Computed values

We ran r2SCAN on YVMnGe2 (I-4m2) and found that its N(EF) is 0.69 per eV per atom. When Zr2Cu2P3 (C2/m) is calculated with r2SCAN, the N(EF) is 0.34 per eV per atom. We ran r2SCAN on YPdAl3 (Pnma) and found that its N(EF) is 0.36 per eV per atom. When Zn3Ga2Al3 (Immm) is calculated with r2SCAN, the N(EF) is 0.31 per eV per atom. We ran r2SCAN on BaMg4AuZn2 (R-3m) and found that its N(EF) is 0.44 per eV per atom. When KIrIn3 (Pm-3m) is calculated with r2SCAN, the N(EF) is 0.60 per eV per atom. When PrNiZn (P-62m) is calculated with r2SCAN, the N(EF) is 0.66 per eV per atom. When LaAgIn (P-62m) is calculated with r2SCAN, the N(EF) is 0.57 per eV per atom. When LaYSi3 (Cmcm) is calculated with r2SCAN, the N(EF) is 0.39 per eV per atom. We ran r2SCAN on MnNiPt3 (Cmcm) and found that its N(EF) is 0.66 per eV per atom. We ran r2SCAN on CoAuSnSe3 (Cmcm) and found that its N(EF) is 0.28 per eV per atom. When Ni2PdGa3 (P4/mmm) is calculated with r2SCAN, the N(EF) is 0.39 per eV per atom.